We ran PBEsol on AgTlS2 (space group I-42d) and found that its cell volume V is 398.4 Å³, its number of formula units Z is 4 and its volume per atom is 24.90 Å³.
We ran GFN1-xTB (tight binding) on In5BP6 (space group Cm) and found that its unit cell volume (Z = 2) is 565.2 Å³.
We ran PBE on Co3Ni3Cd2C2 (space group P4mm) and found that its unit cell volume is 113.9 Å³ and its number of atoms in the cell is 10.
We ran PBEsol on AlSc4N5 (space group I4/m) and found that its conventional cell volume (20 atoms) is 213.8 Å³.